Calculated properties

Calculations on In2AlP2As [No. 156] with DFT (PBEsol) (remark: doubtful) yield a total (electronic + ionic) dielectric constant of 13.5.

Calculations on In2S2Te [No. 9] with DFT (r2SCAN) yield a total (electronic + ionic) dielectric constant of 11.8.

Calculations on Cs2TaSBr5 [No. 107] with DFT (PBEsol) yield a total (electronic + ionic) dielectric constant of 7.4.

Calculations on MgBeSi2P4 [No. 82] with DFT (r2SCAN) yield a total (electronic + ionic) dielectric constant of 10.2.

With DFT (r2SCAN), we obtain for HfF4 [No. 15] a total (electronic + ionic) dielectric constant of 10.8.

With r2SCAN+U and HSE06, we obtain for Mg2Mn3O8 [No. 12] a total (electronic + ionic) dielectric constant of 12.7.

Calculations on vacancy-ordered double perovskite Cs2ZrBr6 with DFT (PBEsol) yield a total (electronic + ionic) dielectric constant of 7.6.

Calculations on MgCdTe2 [No. 6] with DFT (r2SCAN) yield a total (electronic + ionic) dielectric constant of 8.2.

With DFT (r2SCAN), we obtain for LaCoH6 [R-3m] (-1.5% biaxial strain in the (0001) plane) a total (electronic + ionic) dielectric constant of 23.4.

With r2SCAN and r2SCAN+rVV10, we obtain for K6CdTe4 [No. 186] a total (electronic + ionic) dielectric constant of 7.1.

With DFT (PBEsol), we obtain for Ra3SrCa2Se3Te3 [No. 8] a total (electronic + ionic) dielectric constant of 13.3.

With DFT (r2SCAN), we obtain for LiYOSe [No. 160] a total (electronic + ionic) dielectric constant of 13.6.

As measured, YAlO3 (Pnma) has a static permittivity of 16 (298 K). With revPBE+D3, we obtain for YAlO3 [Pnma] a total (electronic + ionic) dielectric constant of 17.1.

With r2SCAN+U and HSE06, we obtain for PrMnGeO5 [P-1] a total (electronic + ionic) dielectric constant of 12.6.

Calculations on Na2CaCd2Te4 [No. 12] with DFT (PBEsol) (remark: doubtful) yield a total (electronic + ionic) dielectric constant of 17.8.

Calculations on Ba4La2Cu6O13 [Fmmm] with r2SCAN and HSE06 yield a total (electronic + ionic) dielectric constant of 15.8.

Calculations on MgCdZn4S6 [No. 156] with DFT (PBEsol) yield a total (electronic + ionic) dielectric constant of 8.7.

Calculations on AgPO4 [No. 15] with DFT (r2SCAN) yield a total (electronic + ionic) dielectric constant of 7.9.

With r2SCAN and HSE06, we obtain for LiSr2CoN2 [No. 136] a total (electronic + ionic) dielectric constant of 15.2.

In the lab, PbTe (Fm-3m) shows a static permittivity of 428 (298 K). Calculations on rock-salt PbTe [Fm-3m] with r2SCAN+rVV10 yield a total (electronic + ionic) dielectric constant of 309.5.

With r2SCAN+U and HSE06, we obtain for BaVF5 [No. 19] a total (electronic + ionic) dielectric constant of 9.1.

With DFT (r2SCAN), we obtain for NaPr(SeO4)2 [No. 2] a total (electronic + ionic) dielectric constant of 8.4.

Measurements on CsI (Pm-3m) find a static permittivity of 6.31 (298 K, at 1.6 kHz). Calculations on CsCl-type CsI [No. 221] with r2SCAN+rVV10 yield a total (electronic + ionic) dielectric constant of 6.3.

With r2SCAN and r2SCAN+rVV10, we obtain for 1T-ZrSe2 a total (electronic + ionic) dielectric constant of 40.1.

Calculations on BaYAgSeS2 [No. 63] with r2SCAN and r2SCAN+rVV10 yield a total (electronic + ionic) dielectric constant of 16.2.

Calculations on NaAgF4 [No. 140] with DFT (r2SCAN) yield a total (electronic + ionic) dielectric constant of 5.2.

Calculations on Sc2ZnSnO6 [No. 146] (-1% uniaxial strain along [0001]) with DFT (r2SCAN) yield a total (electronic + ionic) dielectric constant of 16.5.

Calculations on Ba5Ga4Se10 [No. 42] with r2SCAN and r2SCAN+rVV10 yield a total (electronic + ionic) dielectric constant of 15.4.

Calculations on InGaTeO6 [P-31c] with DFT (r2SCAN) yield a total (electronic + ionic) dielectric constant of 11.3.

With r2SCAN and r2SCAN+rVV10, we obtain for Bi6SnSe10 [No. 166] a total (electronic + ionic) dielectric constant of 74.2.

Calculations on β-ZrMo2O8 (-1% uniaxial strain along [100]) with DFT (r2SCAN) yield a total (electronic + ionic) dielectric constant of 13.4.

With r2SCAN and r2SCAN+rVV10, we obtain for plumboselite (Pb3O2(SeO3)) [Cmc21] a total (electronic + ionic) dielectric constant of 19.5.